Simulation summary

- tetragonal Cl5LiRb4 (I4/m): r2SCAN+rVV10 M_tot per f.u. 0.00 μ_B
- monoclinic FeIr5 (C2/m): DFT-r2SCAN M_tot per f.u. 0.00 μ_B